First-principles data

| crystal | space group | theory | result |
|---|---|---|---|
| InAu₃Ba₂Ge₄ | No. 115 | r²SCAN | Ba-5d N(E_F) per eV per Ba atom 0.31; Au-5d N(E_F) per eV per Au atom 0.12; In-5s N(E_F) per eV per In atom 0.066; In-5p N(E_F) per eV per In atom 0.15; Ge-4s N(E_F) per eV per Ge atom 0.036; Ge-4p N(E_F) per eV per Ge atom 0.43 |
| GaNi₄Yb | No. 65 | r²SCAN | Yb-5d N(E_F) per eV per Yb atom 0.25; Yb-4f N(E_F) per eV per Yb atom 3.73; Ni-3d N(E_F) per eV per Ni atom 0.64; Ga-4s N(E_F) per eV per Ga atom 0.047; Ga-4p N(E_F) per eV per Ga atom 0.18 |
| InPtIrMg | No. 216 | r²SCAN | Ir-5d N(E_F) per eV per Ir atom 0.74; Pt-5d N(E_F) per eV per Pt atom 0.48; In-5s N(E_F) per eV per In atom 0.035; In-5p N(E_F) per eV per In atom 0.30 |
| ZnAuAgBa | No. 160 | r²SCAN | Ba-5d N(E_F) per eV per Ba atom 0.67; Ag-4d N(E_F) per eV per Ag atom 0.033; Au-5d N(E_F) per eV per Au atom 0.055; Zn-3d N(E_F) per eV per Zn atom 0.006 |
| PdRhCo | No. 63 | r²SCAN | Co-3d N(E_F) per eV per Co atom 0.63; Rh-4d N(E_F) per eV per Rh atom 0.64; Pd-4d N(E_F) per eV per Pd atom 0.51 |
| Mn3Ni4Ga | I4/mmm | r²SCAN | Mn-3d N(E_F) per eV per Mn atom 0.19; Ni-3d N(E_F) per eV per Ni atom 0.37; Ga-4s N(E_F) per eV per Ga atom 0.054; Ga-4p N(E_F) per eV per Ga atom 0.32 |
| ordered Zr₀.₅Ti₀.₅Mn | No. 123 | r²SCAN | Zr-4d N(E_F) per eV per Zr atom 0.97; Ti-3d N(E_F) per eV per Ti atom 1.16; Mn-3d N(E_F) per eV per Mn atom 0.78 |
| Sn₂AlInSr₃ | No. 44 | r²SCAN | Sr-4d N(E_F) per eV per Sr atom 0.34; In-5s N(E_F) per eV per In atom 0.044; In-5p N(E_F) per eV per In atom 0.22; Al-3p N(E_F) per eV per Al atom 0.22; Sn-5s N(E_F) per eV per Sn atom 0.002; Sn-5p N(E_F) per eV per Sn atom 0.16 |
| Zr2Au3Al | Fmmm | r²SCAN | Zr-4d N(E_F) per eV per Zr atom 0.90; Au-5d N(E_F) per eV per Au atom 0.091; Al-3p N(E_F) per eV per Al atom 0.38 |
| Ga₃Sc₁₀Ge₃ | No. 189 | r²SCAN | Sc-3d N(E_F) per eV per Sc atom 0.61; Ga-4s N(E_F) per eV per Ga atom 0.004; Ga-4p N(E_F) per eV per Ga atom 0.24; Ge-4s N(E_F) per eV per Ge atom 0.003; Ge-4p N(E_F) per eV per Ge atom 0.090 |
| Hf2RhGa3 | Cm | r²SCAN | Hf-5d N(E_F) per eV per Hf atom 0.76; Rh-4d N(E_F) per eV per Rh atom 0.52; Ga-4s N(E_F) per eV per Ga atom 0.020; Ga-4p N(E_F) per eV per Ga atom 0.18 |
| Ti3TaFe2 | P4/mmm | r²SCAN | Ti-3d N(E_F) per eV per Ti atom 0.62; Ta-5d N(E_F) per eV per Ta atom 0.64; Fe-3d N(E_F) per eV per Fe atom 0.43 |
| Co₅Fe | No. 164 | r²SCAN | Fe-3d N(E_F) per eV per Fe atom 0.37; Co-3d N(E_F) per eV per Co atom 0.73 |
| Cu₂PdNiSc₄ | No. 166 | r²SCAN | Sc-3d N(E_F) per eV per Sc atom 0.77; Ni-3d N(E_F) per eV per Ni atom 0.50; Pd-4d N(E_F) per eV per Pd atom 0.18; Cu-3d N(E_F) per eV per Cu atom 0.13 |
| CoNi₃Se₆ | No. 146 | r²SCAN | Ni-3d N(E_F) per eV per Ni atom 0.57; Co-3d N(E_F) per eV per Co atom 0.54; Se-4p N(E_F) per eV per Se atom 0.42 |
| In₅PtIrLa | No. 44 | r²SCAN | La-5d N(E_F) per eV per La atom 0.33; La-4f N(E_F) per eV per La atom 0.086; Ir-5d N(E_F) per eV per Ir atom 0.35; Pt-5d N(E_F) per eV per Pt atom 0.15; In-5s N(E_F) per eV per In atom 0.036; In-5p N(E_F) per eV per In atom 0.20 |
| CoTaP | No. 62 | r²SCAN | Ta-5d N(E_F) per eV per Ta atom 0.56; Co-3d N(E_F) per eV per Co atom 0.57; P-3p N(E_F) per eV per P atom 0.079 |
| BiLa₄Te₂Se | No. 10 | r2SCAN+rVV10 | Se-4p N(E_F) per eV per Se atom 0.040 |
| Pt₂NiMg₃ | No. 65 | r²SCAN | Ni-3d N(E_F) per eV per Ni atom 0.29; Pt-5d N(E_F) per eV per Pt atom 0.10 |
| Ti2NbAu | P4/mmm | r²SCAN | Ti-3d N(E_F) per eV per Ti atom 1.18; Nb-4d N(E_F) per eV per Nb atom 0.80; Au-5d N(E_F) per eV per Au atom 0.16 |
| Sn₄AlAg₃Ba₂ | No. 115 | r²SCAN | Ba-5d N(E_F) per eV per Ba atom 0.40; Ag-4d N(E_F) per eV per Ag atom 0.085; Al-3p N(E_F) per eV per Al atom 0.12; Sn-5s N(E_F) per eV per Sn atom 0.048; Sn-5p N(E_F) per eV per Sn atom 0.59 |
| V₄GeC₂As | No. 187 | r²SCAN | V-3d N(E_F) per eV per V atom 1.18; Ge-4s N(E_F) per eV per Ge atom 0.040; Ge-4p N(E_F) per eV per Ge atom 0.26; C-2p N(E_F) per eV per C atom 0.081; As-4s N(E_F) per eV per As atom 0.025; As-4p N(E_F) per eV per As atom 0.18 |
| Ti3W | Cmcm | r²SCAN | Ti-3d N(E_F) per eV per Ti atom 1.32; W-5d N(E_F) per eV per W atom 0.78 |
| VNb₄Ta₅ | No. 123 | r²SCAN | Ta-5d N(E_F) per eV per Ta atom 0.99; Nb-4d N(E_F) per eV per Nb atom 1.11; V-3d N(E_F) per eV per V atom 0.99 |